We ran r²SCAN and r²SCAN+rVV10 on In₂Zn₃Te₆ in R3 (remark: signs depend on the cell's orientation) and found that its r33 (ionic) is -0.90 pm/V, its r13 (ionic) is 0.98 pm/V, its r51 (ionic) is 0.26 pm/V, its r11 (ionic) is 0.36 pm/V, its r41 (ionic) is 0.10 pm/V and its r22 (ionic) is -0.08 pm/V.
We ran r²SCAN on WY₂O₆ in P2₁2₁2₁ (remark: signs depend on the cell's orientation) and found that its r52 (ionic) is 0.18 pm/V, its r41 (ionic) is 0.10 pm/V and its r63 (ionic) is 0.08 pm/V.